SrCaPd [#11] by r²SCAN+rVV10 -> vertical distance between the top and bottom atoms of a layer 5.01 Å, d_interlayer (bulk) 7.88 Å, minimum interatomic separation between neighbouring layers 4.20 Å
CrTiSe4 [#10] by r²SCAN+rVV10 -> vertical distance between the top and bottom atoms of a layer 3.11 Å, d_interlayer (bulk) 5.97 Å, minimum interatomic separation between neighbouring layers 3.57 Å
GdHBr2 [#194] by r²SCAN+rVV10 -> vertical distance between the top and bottom atoms of a layer 3.84 Å, monolayer strain on release from the crystal 0.0 %, d_interlayer (bulk) 6.99 Å, minimum interatomic separation between neighbouring layers 3.86 Å
MgGeO3 [P21/m] by r²SCAN+rVV10 -> vertical distance between the top and bottom atoms of a layer 6.30 Å, d_interlayer (bulk) 7.19 Å, minimum interatomic separation between neighbouring layers 2.99 Å
WTe3 [#14] by r²SCAN+rVV10 -> vertical distance between the top and bottom atoms of a layer 4.22 Å, d_interlayer (bulk) 7.29 Å, minimum interatomic separation between neighbouring layers 3.85 Å
TaNbCTe2 [#156] by r²SCAN+rVV10 -> vertical distance between the top and bottom atoms of a layer 6.24 Å, monolayer strain on release from the crystal 0.0 %, d_interlayer (bulk) 9.78 Å, minimum interatomic separation between neighbouring layers 4.05 Å
TiGeSe3 [P-1] by r²SCAN+rVV10 -> vertical distance between the top and bottom atoms of a layer 3.47 Å, monolayer strain on release from the crystal -0.2 %, d_interlayer (bulk) 6.53 Å, minimum interatomic separation between neighbouring layers 3.76 Å